Simulation summary

CuIn$_{2}$SbO$_{6}$ (space group R3) / r2SCAN / elastic constant (C15): 0.8 GPa
AgTeO$_{2}$(NO$_{3}$) (space group Pbcn) / r2SCAN / elastic constant (C44): 19.3 GPa / elastic constant (C55): 24.1 GPa / elastic constant (C66): 4.1 GPa
Hf2C (space group R-3m) / r2SCAN / elastic constant (C11): 293 GPa / elastic constant (C12): 72.4 GPa / elastic constant (C13): 70.2 GPa / elastic constant (C33): 257 GPa / elastic constant (C44): 32.2 GPa / elastic constant (C14): -36.7 GPa
Y$_{4}$Pd$_{3}$Sn intermetallic (space group Pmm2) / r2SCAN / elastic constant (C44): 32.3 GPa / elastic constant (C55): 17.8 GPa / elastic constant (C66): 41.4 GPa
Cu8Zn2Ga (space group C2/m) / r2SCAN / elastic constant (C46): 1.8 GPa
C3H4BrN3O3Pb (space group Pna21) / r2SCAN+rVV10 / elastic constant (C44): 7.9 GPa / elastic constant (C55): 21.3 GPa / elastic constant (C66): 14.1 GPa
MnGa$_{3}$ intermetallic (space group Pnma) / r2SCAN / elastic constant (C44): 72.4 GPa / elastic constant (C55): 38.3 GPa / elastic constant (C66): 54.5 GPa
Al$_{7}$Se$_{10}$ (aluminum selenide) (space group R32) / r2SCAN+rVV10 / elastic constant (C11): 50.1 GPa / elastic constant (C12): 12.0 GPa / elastic constant (C13): 13.8 GPa / elastic constant (C33): 72.2 GPa / elastic constant (C44): 20.3 GPa / elastic constant (C14): -2.0 GPa
C$_{8}$H$_{17}$B$_{10}$NO (space group P2$_{1}$) / r2SCAN+rVV10 / elastic constant (C11): 18.7 GPa / elastic constant (C12): 9.1 GPa / elastic constant (C13): 4.9 GPa / elastic constant (C22): 14.6 GPa / elastic constant (C23): 9.9 GPa / elastic constant (C33): 15.6 GPa
ScNiSi2 (space group Cmcm) / r2SCAN / elastic constant (C11): 193 GPa / elastic constant (C12): 99.4 GPa / elastic constant (C13): 79.2 GPa / elastic constant (C22): 226 GPa / elastic constant (C23): 141 GPa / elastic constant (C33): 238 GPa
C16H26Co2O4P2 (space group P-1) / r2SCAN+rVV10 / elastic constant (C24): 0.9 GPa / elastic constant (C25): -0.8 GPa / elastic constant (C26): 0.6 GPa / elastic constant (C34): 1.1 GPa / elastic constant (C35): -3.0 GPa / elastic constant (C36): -0.8 GPa
Ca2Ga2Sn2O9 (space group Pbcn) / r2SCAN / elastic constant (C11): 195 GPa / elastic constant (C12): 82.8 GPa / elastic constant (C13): 103 GPa / elastic constant (C22): 254 GPa / elastic constant (C23): 80.2 GPa / elastic constant (C33): 170 GPa